Task: estimate the DFT-r2SCAN result for Pt at infinite dilution in Co$_{8}$Pd (I4/mmm, tetragonal).
Answer: Pt solution energy E$_{sol}$ -0.56 eV, Pt solution enthalpy at saturation -0.09 eV and volume change per Pt solute atom 0.6 Å³